Calculated properties

| Formula | Symmetry | System | Functional | Remark | Maximum power factor per unit relaxation time (PF/τ) at 300 K [×10¹⁰ W/(m K² s)] | Maximum power factor per unit relaxation time (PF/τ) at 600 K [×10¹⁰ W/(m K² s)] | Maximum power factor per unit relaxation time (PF/τ) at 900 K [×10¹⁰ W/(m K² s)] |
|---|---|---|---|---|---|---|---|
| TlAgSe | Pnma, orthorhombic | electron transport | r2SCAN with spin–orbit coupling | The undoped crystal's own electrons and holes change the coefficient by 10 μV/K or more up to 10¹⁹ per cm³ at 900 K, and the second set's often at heavier doping and lower temperature too. Those values hang on the gap, and on giving electrons and holes the same relaxation time. r2SCAN usually makes a gap too narrow. HSE06 gives these bands a gap of 0.99 eV | 12 | 37 | 65 |
| RbAu(SeO4)2 | C2/m, monoclinic | electron transport | r2SCAN with spin–orbit coupling | - | 22 | 31 | 37 |
| Rb2HgO2 | I4/mmm, tetragonal | p-type carriers | r2SCAN with spin–orbit coupling | - | 13 | 25 | 28 |
| LaPdScSe3 | P21/m, monoclinic | p-type carriers | r2SCAN with spin–orbit coupling | The undoped crystal's own electrons and holes change the coefficient by 10 μV/K or more up to 10²⁰ per cm³ at 300 K, up to 10²⁰ at 600 K and up to 10²⁰ at 900 K, and the second set's often at heavier doping and lower temperature too. Those values, of which some even have their sign reversed, hang on the overlap, and on giving electrons and holes the same relaxation time. r2SCAN can close a real gap. HSE06 gives these bands a gap of 0.21 eV | 3.1 | 4.5 | 4.7 |